Simulation summary

| Crystal | Space group | Case | Functional | Remark | Result |
|---|---|---|---|---|---|
| CaLaPTe | R3m | - | DFT-HSE06 | - | calculated least direct gap 2.05 eV; calculated band gap with spin-orbit coupling 1.15 eV; calculated least direct gap with spin-orbit coupling 1.99 eV |
| BaCd2Si3O9 | P-1 | - | DFT-r2SCAN | - | volume 13 Å³/atom |
| K3InBr4 | I4/mmm | - | r²SCAN+rVV10 | - | volume 35 Å³/atom |
| crystalline MoTaC2 in contact with amorphous ZrO2, with 2 interfacial O atoms per nm² | - | - | r²SCAN with HSE06 band edges | a learned potential made the glass; doubtful | hole barrier 3.058 eV |
| TlPu2Cl6 | C2/m | - | r²SCAN+U | - | magnetisation 0.41 T |
| BaRuRhGe2 | I-4m2 | - | DFT-r2SCAN | - | resistivity times mean free path along worst axis 29.9 ×10⁻¹⁶ Ω m² |
| CaGe3S4 | Cmcm | electrons | HSE06 + SOC | - | highest power factor over relaxation time (300 K) 20 ×10¹⁰ W/(m K² s); highest power factor over relaxation time (600 K) 57 ×10¹⁰ W/(m K² s); highest power factor over relaxation time (900 K) 94 ×10¹⁰ W/(m K² s) |
| CaB2TeO6 | R-3 | - | DFT-HSE06 | - | calculated band gap 4.2 eV |